DFT results

We ran r2SCAN meta-GGA on tetragonal Sc4Zr5 intermetallic [I4/mmm] and found that its interband ε2 at 0.5 eV is 100, its interband ε2 at 0.75 eV is 55, its interband ε2 at 1 eV is 39, its interband ε2 at 1.25 eV is 31, its interband ε2 at 1.5 eV is 24 and its interband ε2 at 2 eV is 15.

When monoclinic Y4Pd2In5 intermetallic [P2/m] is calculated with r2SCAN meta-GGA, the interband ε2 at 3 eV is 12 and the interband ε2 at 5 eV is 6.7.

When orthorhombic YPbSn intermetallic [Cmcm] is calculated with r2SCAN meta-GGA, the interband ε2 at 0.5 eV is 86, the interband ε2 at 0.75 eV is 49, the interband ε2 at 1 eV is 33, the interband ε2 at 1.25 eV is 23, the interband ε2 at 1.5 eV is 22 and the interband ε2 at 2 eV is 18.

When tetragonal calcium magnesium iridium silicide (Ca2MgIr3Si4) [P-4m2] is calculated with r2SCAN meta-GGA, the interband ε2 at 0.5 eV is 85, the interband ε2 at 0.75 eV is 59, the interband ε2 at 1 eV is 46, the interband ε2 at 1.25 eV is 31, the interband ε2 at 1.5 eV is 23 and the interband ε2 at 2 eV is 9.9.

When tetragonal ZrPd5Sn intermetallic [P4/mmm] is calculated with r2SCAN meta-GGA, the interband ε2 at 3 eV is 15 and the interband ε2 at 5 eV is 8.5.

We ran r2SCAN meta-GGA on tetragonal strontium nickel zinc antimonide (Sr2Ni4ZnSb3) [P-4m2] and found that its interband ε2 at 3 eV is 5.8 and its interband ε2 at 5 eV is 6.7.

When tetragonal lanthanum magnesium iridium silicide (La2MgIr4Si3) [P-4m2] is calculated with r2SCAN meta-GGA, the interband ε2 at 3 eV is 15 and the interband ε2 at 5 eV is 8.3.

When CaLa4S5 [I4/m] is calculated with r2SCAN+rVV10, the interband ε2 at 0.5 eV is 36, the interband ε2 at 0.75 eV is 8.8, the interband ε2 at 1 eV is 4.0, the interband ε2 at 1.25 eV is 2.4, the interband ε2 at 1.5 eV is 1.6 and the interband ε2 at 2 eV is 1.4.

When orthorhombic platinum gallium germanide (Pt2GaGe) [Pmmn] is calculated with r2SCAN meta-GGA, the interband ε2 at 3 eV is 9.5 and the interband ε2 at 5 eV is 8.5.

We ran r2SCAN meta-GGA on tetragonal Mg4ZrAu5 intermetallic [P4/mmm] and found that its interband ε2 at 3 eV is 7.5 and its interband ε2 at 5 eV is 4.4.

When tetragonal titanium iridium boride (Ti2IrB2) [P4/mbm] is calculated with r2SCAN meta-GGA, the interband ε2 at 0.5 eV is 25, the interband ε2 at 0.75 eV is 26, the interband ε2 at 1 eV is 29, the interband ε2 at 1.25 eV is 31, the interband ε2 at 1.5 eV is 25 and the interband ε2 at 2 eV is 21.

When YZrPd2 [P4/mmm] is calculated with r2SCAN meta-GGA, the interband ε2 at 0.5 eV is 51, the interband ε2 at 0.75 eV is 24, the interband ε2 at 1 eV is 17, the interband ε2 at 1.25 eV is 16, the interband ε2 at 1.5 eV is 15 and the interband ε2 at 2 eV is 12.